First-principles data

r²SCAN gives Y2RuO6 (space group C2/c) a unit cell volume of 913.0 Å³, a number of formula units Z of 8 and a volume per atom of 12.68 Å³.

r²SCAN gives MoW (space group Cmmm, #65) a volume of the unit cell of 63.12 Å³ and a number of formula units Z of 2.

HSE06 predicts that AsInO6Si (space group P312, #149) has a volume of the unit cell (9 atoms) of 89.19 Å³.

PBEsol gives B2Ru3Y (space group P6/mmm, #191) a unit cell volume of 77.14 Å³ and a number of atoms in the cell of 6.

MACE-MPA-0 (machine-learned potential) gives MgO5Zn4 (space group I-4m2, #119) a cell volume of 247.6 Å³ and a number of atoms in the cell of 20.

rigid-ion Morse (force field) predicts that O6SnSr2Ti (space group P4/mcc, #124) has a cell volume (Z = 2) of 255.0 Å³.

r2SCAN+rVV10 gives K3Pm2YSe6 (space group C2/m) a volume of the conventional unit cell of 709.0 Å³ and a number of atoms in the cell of 24.

PBE gives tetragonal CsO2 (space group I4/mmm) a cell volume V (Z = 2) of 146.4 Å³ and a volume per atom of 24.40 Å³.